Calculated properties

Calculations on the point defect Ge_Ca in monoclinic CaGe2O5 (at the defect's most favorable μ limit) with r2SCAN with HSE06 band edges (remark: further charges may be stable) yield an E_form (E_F at midgap) of 1.18 eV.
Calculations on the point defect Sr_Zn in SrZn2(AsO4)2 (space group #14) (4e site at (0.43, 0.07, 0.72), most favorable growth conditions for the defect) with r2SCAN with HSE06 band edges (remark: further charges may be stable) yield an E_form (E_F at midgap) of 1.20 eV.
With r2SCAN+rVV10 with HSE06 band edges, we obtain for the point defect Mg_In in In2Se3 (space group #44) (at the defect's most favorable μ limit) (remark: further charges may be stable) an E_form (E_F at midgap) of 0.63 eV.
Calculations on In on Cd's site in RbCdCl3 (space group Pnma) (in the growth that favours it most) with r2SCAN+rVV10 with HSE06 band edges (remark: further charges may be stable) yield an E_form (E_F at midgap) of -0.30 eV.